Computed values

1. Zr4NiN2 (Cmcm, #63): r²SCAN unit cell volume (Z = 4) 421.4 Å³
2. YZrBi (I4/mmm, #139): GGA-PBEsol unit cell volume 306.5 Å³, number of atoms in the cell 12
3. CrB-type SrSi (Cmcm, #63): r²SCAN unit cell volume (Z = 4) 221.4 Å³
4. Ir3B2 (Fdd2): r²SCAN unit cell volume (Z = 8) 475.1 Å³
5. AuIn2 (P4/mmm, #123): AM05 unit cell volume 67.83 Å³, number of atoms in the cell 3, volume per atom 22.61 Å³
6. YbC6 (P6_3/mmc, #194): r²SCAN unit cell volume (14 atoms) 142.7 Å³
7. Pb3Zn4S7 (Cm, #8): r²SCAN unit cell volume 696.9 Å³, number of atoms in the cell 28
8. diamond-cubic Ge (Fd-3m): PET-OMat-S (machine-learned potential) unit cell volume (8 atoms) 191.9 Å³
9. Y2CoIrGa4 (Amm2, #38): r²SCAN unit cell volume (16 atoms) 285.1 Å³
10. Na6ZnSe4 (P6_3mc, #186): GGA-PBEsol unit cell volume 529.2 Å³, number of formula units Z 2, volume per atom 24.06 Å³
11. K2PtC2 (P-3m1): GGA-PBE unit cell volume (Z = 1) 121.7 Å³, volume per atom 24.35 Å³
12. Sr2Ga2O5 (Ima2, #46): HSE unit cell volume (Z = 4) 477.0 Å³, volume per atom 13.25 Å³
13. red ZnP2: GGA-PBEsol unit cell volume (Z = 8) 464.2 Å³
14. GaBP2 (P-4m2, #115): r²SCAN unit cell volume (Z = 1) 62.58 Å³
15. VSe2 (P-3m1, #164): PBE+D3(BJ) unit cell volume (3 atoms) 56.42 Å³
16. Ti2Au2Al (I4/mmm, #139): GGA-PBEsol unit cell volume (Z = 2) 162.6 Å³